Task: estimate the r2SCAN result for Zn2Pd3 [Fmmm, #69].
Answer: volume of the conventional unit cell (Z = 4) 283.8 Å³ and volume per atom 14.19 Å³

Q: What does r2SCAN+SOC give for Pt2PbGe2 [P63/mmc, #194]?
A: The unit cell volume (Z = 2) is 196.7 Å³.

Task: estimate the r2SCAN result for TbZrVO6 [P-1, #2].
Answer: conventional cell volume 422.6 Å³ and number of formula units Z 4

Task: estimate the HSEsol result for Ta2Nb3Au [Cmmm, #65].
Answer: volume of the unit cell (12 atoms) 207.7 Å³

Q: What does r2SCAN give for Sc2Hf5O13 [P1]?
A: The cell volume is 225.4 Å³, the number of atoms in the cell is 20 and the volume per atom is 11.27 Å³.

Task: estimate the r2SCAN result for Ti3Co5 [Im-3m, #229].
Answer: volume of the conventional unit cell 201.6 Å³ and number of formula units Z 2

Task: estimate the r2SCAN result for Ca2YNi [Cmcm, #63].
Answer: unit cell volume 496.8 Å³, number of atoms in the cell 16 and volume per atom 31.05 Å³

Task: estimate the MACE-MPA-0 (machine-learned potential) result for Pt2AgNiSi4 [Pm].
Answer: unit cell volume (Z = 1) 118.6 Å³ and volume per atom 14.82 Å³

Task: estimate the r2SCAN+rVV10 result for Cu2MgSiTeSe3 [Cm, #8].
Answer: unit cell volume (16 atoms) 368.0 Å³

Q: What does r2SCAN+D4 give for TiCl4 [P21/c]?
A: The volume of the unit cell is 596.0 Å³ and the number of formula units Z is 4.

Q: What does PBE give for LaSnRuTiO6 [F-43m, #216]?
A: The volume of the unit cell is 494.7 Å³ and the number of formula units Z is 4.

Q: What does PBEsol give for Al3InPSb3 [Pm]?
A: The unit cell volume is 448.1 Å³ and the number of formula units Z is 2.

Q: What does PBE+D3(BJ) give for HfTe2 [P-3m1, #164]?
A: The volume of the conventional unit cell (3 atoms) is 85.69 Å³.

Task: estimate the r2SCAN+rVV10 result for Cu2ZnGaSi2P3S3 [P31, #144].
Answer: volume of the unit cell (36 atoms) 656.6 Å³

Task: estimate the PBEsol result for Fe3Si [Fm-3m].
Answer: conventional cell volume (Z = 4) 171.5 Å³

Q: What does r2SCAN give for SrNiO3 [P63mc, #186]?
A: The unit-cell volume (Z = 2) is 120.1 Å³.